crystal  space group  method  λ_dip (reflectance) [nm]  R at the reflectance dip [%]
MgNiPdSn  F-43m  DFT (r2SCAN)  620  33
TaSe2 (tantalum(IV) selenide)  R-3m  r2SCAN+rVV10  410  20
CaMg2Ge2  P4/nmm  DFT (r2SCAN)  720  33
Y4Mg2C  Cmmm  DFT (r2SCAN)  480  44
ScMgNiRh  P4mm  DFT (r2SCAN)  420  34
Ca2MgZn2  Immm  DFT (r2SCAN)  420  53
BaPd  Cmcm  DFT (r2SCAN)  450  39
V3Mn4Co  P4/mmm  DFT (r2SCAN)  620  48
Pd3RhTe6  R3  DFT (r2SCAN)  650  56
La2Au5Al8Si2  Cmmm  DFT (r2SCAN)  500  39
BaAg2Sn2  I4/mmm  DFT (r2SCAN)  430  37
Y3NS2  P-3m1  DFT (r2SCAN)  460  5
LaIr3P  I4mm  DFT (r2SCAN)  390  47
Ca2Os2I  P63/mmc  r2SCAN+rVV10  460  25
LaIr2Al2  P4/nmm  DFT (r2SCAN)  580  51
AgPd3O6  Cmmm  DFT (r2SCAN)  600  42
Ca2PdGa3Al4  P-4m2  DFT (r2SCAN)  650  48
RbC8  Fddd  DFT (r2SCAN)  470  1
CaMn2Ge2  I4/mmm  DFT (r2SCAN)  400  42
CaLa3Zn4  P4/mmm  DFT (r2SCAN)  700  59
La2Pd2Pt4P  I4/mmm  DFT (r2SCAN)  500  42
Nb4SnC2Bi  P-6m2  DFT (r2SCAN)  410  44
FrZnSbTe3  Cmcm  r2SCAN+rVV10  450  39
ScHfIrAu  P4mm  DFT (r2SCAN)  450  28
Ag4SeF3  I4/mmm  DFT (r2SCAN)  550  11
Y7Sn3C2  I4/mmm  DFT (r2SCAN)  390  39
Ba2ScTiS6  R-3m  DFT (r2SCAN)  480  22